First-principles data

MgTeO4 [P2/c], interstitial Te by r2SCAN with HSE06 band edges -> number of unpaired spins in charge state +4 0.00, number of unpaired spins in charge state +3 1, number of unpaired spins in charge state +2 0.00
AgVO3·H2O [Pnma], Cl on O's site, site 4c at 0.2 0.25 0.23 by r2SCAN+rVV10 with HSE06 band edges (remark: further charges may be stable) -> number of unpaired spins in charge state +1 0.00, number of unpaired spins in charge state 0 1
O<sub>6</sub>Sc<sub>3</sub>Y [#11], interstitial Y by r2SCAN with HSE06 band edges (remark: further charges may be stable) -> number of unpaired spins in charge state +3 0.00, number of unpaired spins in charge state +2 1
Ag3InGa2Se6 [I-4], Ga vacancy, site 2b at 0 0 0.5 by r2SCAN+rVV10 with HSE06 band edges -> number of unpaired spins in charge state +2 1, number of unpaired spins in charge state +1 0.00, number of unpaired spins in charge state 0 1, number of unpaired spins in charge state -1 2, number of unpaired spins in charge state -2 1, number of unpaired spins in charge state -3 0.00